Calculated properties

Ca2Pt3O8 in R-3m, #166 by PBE → unit cell volume (hexagonal axes) 529.6 Å³, number of formula units Z 3
Cd2Si7P7Te2 in P-3 by r²SCAN+rVV10 → unit cell volume 1729 Å³, number of formula units Z 4
ScYAl2O6 in R3, #146 by SevenNet-0 (machine-learned potential) → unit cell volume (hexagonal axes, 30 atoms) 309.3 Å³
InSe in I4/mmm, #139 by r2SCAN → unit cell volume 200.5 Å³, number of atoms in the cell 8
RbAgS in P4/nmm, #129 by RPBE → unit cell volume 171.5 Å³, number of atoms in the cell 6
TaAu5 in P4/mmm, #123 by optB88-vdW → unit cell volume 107.4 Å³, number of formula units Z 1
Cu2In2SeS3 in C2, #5 by HSE06 → unit cell volume 357.3 Å³, number of atoms in the cell 16
In4Se3 in Pnnm, #58 by HSE06 → unit cell volume 804.3 Å³, number of formula units Z 4, volume per atom 28.72 Å³
wolframite-type MgWO4 in P2/c, #13 by BLYP → unit cell volume (12 atoms) 138.8 Å³
InCl in Pm-3m, #221 by PBEsol → unit cell volume (Z = 1) 51.37 Å³
Sc4Pb3Ge5 in Cm, #8 by PET-MAD-S 1.6 (machine-learned potential) → unit cell volume 512.2 Å³, number of atoms in the cell 24
BaSnO2 in Cc, #9 by r2SCAN → unit cell volume 314.9 Å³, number of formula units Z 4, volume per atom 19.68 Å³